At the DFT (r2SCAN) level, Hf3TaRh in I4mm, no. 107 shows a K0 of 147 GPa.